Simulation summary

We ran r²SCAN+U on monoclinic V3NbO8 (space group C2) and found that its modulus of rigidity is 99 GPa and its Young's modulus (Y) is 255 GPa.

We ran DFT (r2SCAN) on Mn5Co6Al (space group Cmmm) and found that its modulus of rigidity is 126 GPa and its Young's modulus (Y) is 313 GPa.

We ran r²SCAN+U on tetragonal CrFe3Li4O8 (space group P-4m2) and found that its modulus of rigidity is 97 GPa and its Young's modulus (Y) is 237 GPa.

When orthorhombic Ir2CoMo (space group Cmcm) is calculated with DFT (r2SCAN), the modulus of rigidity is 151 GPa, the Young's modulus (Y) is 389 GPa, the ν is 0.29, the calculated density is 16.4 g/cm3, the bulk modulus (K) is 302 GPa and the universal anisotropic index is 0.20.

We ran DFT (r2SCAN) on cubic Ir4MgY (space group F-43m) and found that its modulus of rigidity is 57.0 GPa, its Young's modulus (Y) is 157 GPa, its ν is 0.38, its calculated density is 14.3 g/cm3, its bulk modulus (K) is 211 GPa and its universal anisotropic index is 2.0.

When monoclinic V5TaC4 (space group C2/m) is calculated with DFT (r2SCAN), the modulus of rigidity is 121 GPa and the Young's modulus (Y) is 312 GPa.

When Co2Pt (space group Cmcm) is calculated with DFT (r2SCAN), the modulus of rigidity is 87 GPa and the Young's modulus (Y) is 232 GPa.

We ran DFT (r2SCAN) on tetragonal Zn2CaBa3 (space group P4/mmm) and found that its modulus of rigidity is 11.6 GPa, its Young's modulus (Y) is 28.3 GPa, its ν is 0.22, its calculated density is 4.00 g/cm3, its bulk modulus (K) is 16.9 GPa and its universal anisotropic index is 0.08.

We ran DFT (r2SCAN) on trigonal Nb3TiC2P2 (space group P3m1) and found that its modulus of rigidity is 151 GPa, its Young's modulus (Y) is 371 GPa, its ν is 0.22, its calculated density is 6.40 g/cm3, its bulk modulus (K) is 224 GPa and its universal anisotropic index is 0.28.

When Ba2Pd3AuGe4 (space group P-4m2) is calculated with DFT (r2SCAN), the modulus of rigidity is 28.3 GPa, the Young's modulus (Y) is 75.9 GPa, the ν is 0.34, the calculated density is 8.36 g/cm3, the bulk modulus (K) is 79.1 GPa and the universal anisotropic index is 0.87.

We ran DFT (r2SCAN) on orthorhombic CoHfP (space group Pnma) and found that its modulus of rigidity is 131 GPa, its Young's modulus (Y) is 329 GPa, its ν is 0.25, its calculated density is 11.1 g/cm3, its bulk modulus (K) is 220 GPa and its universal anisotropic index is 0.11.

We ran DFT (r2SCAN) on tetragonal CoPrGe3 (space group I4mm) and found that its modulus of rigidity is 57.6 GPa, its Young's modulus (Y) is 146 GPa, its ν is 0.27, its calculated density is 7.58 g/cm3, its bulk modulus (K) is 105 GPa and its universal anisotropic index is 0.04.

We ran DFT (r2SCAN) on tetragonal La2SrB18 (space group P4/mmm) and found that its modulus of rigidity is 134 GPa, its Young's modulus (Y) is 320 GPa, its ν is 0.19, its calculated density is 4.30 g/cm3, its bulk modulus (K) is 172 GPa and its universal anisotropic index is 1.0.

We ran DFT (r2SCAN) on monoclinic RhCuSe4 (space group P2_1/c) and found that its modulus of rigidity is 47 GPa and its Young's modulus (Y) is 120 GPa.

We ran DFT (r2SCAN) on monoclinic WCu2O5 (space group C2/m) and found that its modulus of rigidity is 20.2 GPa, its Young's modulus (Y) is 54.8 GPa, its ν is 0.36, its calculated density is 6.04 g/cm3, its bulk modulus (K) is 51.1 GPa and its universal anisotropic index is 13.

We ran DFT (r2SCAN) on Ba3In2Sn2 (space group Immm) and found that its modulus of rigidity is 20 GPa and its Young's modulus (Y) is 49 GPa.

We ran DFT (r2SCAN) on Sm3AlC (space group Pm-3m) and found that its modulus of rigidity is 55.5 GPa, its Young's modulus (Y) is 133 GPa, its ν is 0.20, its calculated density is 6.46 g/cm3, its bulk modulus (K) is 73.3 GPa and its universal anisotropic index is 0.01.

We ran DFT (r2SCAN) on tetragonal Pd4ErCa3 (space group P4/mmm) and found that its modulus of rigidity is 28 GPa and its Young's modulus (Y) is 73 GPa.

We ran DFT (r2SCAN) on rhombohedral BaSc2O7B2 (space group R32) and found that its modulus of rigidity is 16.1 GPa, its Young's modulus (Y) is 44.9 GPa, its ν is 0.40, its calculated density is 2.82 g/cm3, its bulk modulus (K) is 72.4 GPa and its universal anisotropic index is 3.4.

We ran DFT (PBEsol) on hexagonal Au17Zr36C18P (space group P-6m2) and found that its modulus of rigidity is 60 GPa and its Young's modulus (Y) is 160 GPa.

When usovite-type Fe2CuCaBa2F14 is calculated with r²SCAN+U, the modulus of rigidity is 29.5 GPa, the Young's modulus (Y) is 75.5 GPa, the ν is 0.28, the calculated density is 4.58 g/cm3, the bulk modulus (K) is 56.9 GPa and the universal anisotropic index is 0.16.

We ran DFT (r2SCAN) on orthorhombic Al2GaBO6 (space group Pna2_1) and found that its modulus of rigidity is 129 GPa and its Young's modulus (Y) is 323 GPa.

We ran DFT (r2SCAN) on monoclinic ScAgCa2Se4 (space group P2/m) and found that its modulus of rigidity is 30.6 GPa, its Young's modulus (Y) is 78.7 GPa, its ν is 0.28, its calculated density is 4.77 g/cm3, its bulk modulus (K) is 60.9 GPa and its universal anisotropic index is 0.23.

When cubic Sc2C (space group Fd-3m) is calculated with DFT (r2SCAN), the modulus of rigidity is 56.5 GPa, the Young's modulus (Y) is 140 GPa, the ν is 0.24, the calculated density is 3.19 g/cm3, the bulk modulus (K) is 89.1 GPa and the universal anisotropic index is 0.58.